compound	system	method	remark	vertical level above valence band (charge +1 to +2) [eV]	vertical level below conduction band (charge +1 to +2) [eV]	vertical level above valence band (charge 0 to +1) [eV]	vertical level below conduction band (charge 0 to +1) [eV]
amorphous InGaZnO4	As_{In} center, site-averaged	DFT-HSE06	this method missed its lab check; a learned potential made the glass	0.57	2.12	0.30	2.42